Simulation summary

rhombohedral europium uranium oxide (Eu6UO12) in #148; r²SCAN; U 5f electron count per atom (filled states): 2.5; centre of gravity of the occupied U 5f states with respect to the top of the valence band: -2.76 eV; O 2p electron count per atom (filled states): 4.7; centre of gravity of the occupied O 2p states with respect to the top of the valence band: -2.62 eV
tetragonal HfRh2Cu intermetallic in #123; r²SCAN; average volume per atom: 14.6 Å³ per atom
orthorhombic Ba2SiO4 in Pnma, As on Si's site; r2SCAN with HSE06 band edges; emission FWHM at 300 K for hole capture in charge state -1: 0.73 eV
Pb2EuS3 in P-3m1; r2SCAN+rVV10; N(EF): 0.060 per eV per atom
tetragonal Na5Tm4Si4O16F in #82; r²SCAN; centroid of the Na-projected phonon DOS: 182 cm^-1; centroid of the Tm-projected phonon DOS: 140 cm^-1; centroid of the Si-projected phonon DOS: 605 cm^-1; centroid of the O-projected phonon DOS: 477 cm^-1; centroid of the F-projected phonon DOS: 273 cm^-1
monoclinic Ga2Si2O7 in #12; GGA-PBEsol; enthalpy of formation: -2.41 eV per atom
orthorhombic magnesium nickel gallium oxide (MgNiGaO4) in #74; r²SCAN; longest Mg–neighbour distance in the first coordination sphere: 2.033 Å
Mn3Ge in I4/mmm, -0.5% biaxial strain in the (100) plane; r²SCAN (remark: not the ground state; without LO-TO splitting); highest Γ-point phonon frequency: 278 cm^-1
tetragonal Ag2HgSiS4 in #121, Al-for-Si substitution, in the growth that favours it most; r2SCAN with HSE06 band edges; E_form (EF at midgap): 0.41 eV
AgBePO4 in I-4; r²SCAN; mh (∥ ab): 5.0 m0; hole effective mass along c: 12 m0
HfV2O7 in Pa-3, Cl on O's site, site 24d at 0.06 0.7 0.41; r2SCAN with HSE06 band edges (remark: further charges may be stable); unpaired-spin count for q = +1: 0.00; unpaired-spin count for q = 0: 1
monoclinic C8H14K2O12 in #14; r2SCAN + spin-orbit coupling; valence-band spin-splitting energy: 0.00 meV; valence-band spin-splitting strength αv: 0.00 eV Å; conduction-electron spin splitting: 0.00 meV; conduction-band spin-splitting coefficient α: 0.00 eV Å
monoclinic lanthanum selenide (La6Se5) in #12; r2SCAN+rVV10; elastic stiffness constant C44: 45.6 GPa; elastic stiffness constant C55: 48.6 GPa; elastic stiffness constant C66: 31.8 GPa; elastic stiffness constant C15: -21.2 GPa; elastic stiffness constant C25: 20.5 GPa; elastic stiffness constant C35: -0.5 GPa
film of Ti3Pd on amorphous Al2O3; r2SCAN with HSE06 band edges (remark: a learned potential made the glass; doubtful); p-type SBH: 4.54 eV
CsRb2Na3I6 in C2/m; r2SCAN+rVV10; Cs 5p electron count per atom (filled states): 6.0; centre of gravity of the occupied Cs 5p states with respect to the top of the valence band: -7.05 eV; Rb 4p electron count per atom (filled states): 6.0; centre of gravity of the occupied Rb 4p states with respect to the top of the valence band: -9.66 eV; I 5p electron count per atom (filled states): 5.7; centre of gravity of the occupied I 5p states with respect to the top of the valence band: -0.69 eV
amorphous Nb0.8Er0.2O2.3 on GaN; r2SCAN with hybrid band edges (remark: a learned potential made the glass; this method failed a lab check: barrier for electrons; 4f levels left out); conduction-band offset ΔEc (Nb0.8Er0.2O2.3 relative to GaN): 1.03 eV
YPtGe2 in Cmcm; r²SCAN; spectral reflectance R(λ) at 450 nm: 50 %; spectral reflectance R(λ) at 550 nm: 49 %; spectral reflectance R(λ) at 633 nm: 51 %; spectral reflectance R(λ) at 650 nm: 52 %
orthorhombic aluminum americium selenide (Al2AmSe4) in #66; r2SCAN+rVV10; local magnetic moment on Am: 6.68 Bohr magnetons
orthorhombic CsNa2BO3 in #59; HSE; ε_inf: 2.66; real part of the refractive index: 1.63; double refraction: 0.034; reflectivity below the band gap: 0.058; electronic part of the polarisability (αel): 8.56 Å³ per formula unit
Cu5Au in Cmmm; r²SCAN (remark: metallic, and in good metals electrons carry most of the heat); bulk-to-shear modulus ratio: 3.20; speed of longitudinal sound waves: 4.48 km/s; transverse elastic wave velocity vt: 2.10 km/s; mean sound velocity vm: 2.37 km/s; Debye temperature TD: 304 K; minimum lattice thermal conductivity κ_min: 0.90 W m⁻¹ K⁻¹
EuLuAuTe3 in P21/m; r2SCAN+rVV10; distance between the nearest gold and tellurium atoms: 2.78 Å; distance between the nearest lutetium and tellurium atoms: 2.98 Å; distance between the nearest europium and tellurium atoms: 3.25 Å
monoclinic Ga2Al2Te3S3 in #8; r2SCAN+D3(BJ); hole effective mass (harmonic mean over directions): 0.508 m0; Γ-point frequency of the computational cell's topmost phonon branch: 384.8 cm^-1; mixing energy relative to GaAlS3 and GaAlTe3 in the Cmc21 structure: 49.45 meV/atom
trigonal CaSnSeO6 in #149; GGA-PBEsol; static dielectric constant: 10.8
Ti3O (0001) grown on trigonal La2O3 (0001); r2SCAN+rVV10 (remark: this method failed a lab check: work of separation); interfacial work of separation: 2.18 J m-2
Th (111) grown on Cu2O (111); r2SCAN+rVV10 (remark: this method failed a lab check: work of separation); interfacial work of separation: 4.65 J m-2
tetragonal LaAg3Al intermetallic in #107; r²SCAN; N(EF): 0.69 per eV per atom
a-B-Zn-Al-Ca-O (cation ratio B:Zn:Al:Ca = 45:22:17:16); r²SCAN (remark: a learned potential made the glass); static k value: 7.815
monoclinic cupric iodate in #11; HSE; computed E_gap: 3.45 eV
NiPtZn2 in P4/mmm; r²SCAN; plasma energy: 6.70 eV; √⟨v_F²⟩: 8.77 ×10⁵ m/s; ρλ: 10.3 ×10⁻¹⁶ Ω m²; lowest free-carrier plasma energy: 5.90 eV; ħω_p (max): 8.07 eV; electrical resistivity times electron mean free path (ρ·λ) for transport along the best axis: 7.34 ×10⁻¹⁶ Ω m²
palmierite-type barium orthovanadate, -1.5% biaxial strain in the (0001) plane, other dimensions held; r²SCAN; minimum optical phonon frequency ω_min at the Γ point (imaginary modes negative): 48.15 cm^-1; mean high-frequency relative permittivity: 3.746; direction-averaged n(0): 1.935; optical birefringence (extraordinary minus ordinary): 0.011
tetragonal V2Cr3 intermetallic in #139; r²SCAN; average net Bader charge per V atom: 0.45 e; average net Bader charge per Cr atom: -0.30 e
tetragonal sodium protactinium chloride (Na2PaCl6) in #136; r2SCAN+rVV10; distance between the nearest protactinium and chlorine atoms: 2.65 Å; distance between the nearest sodium and chlorine atoms: 2.75 Å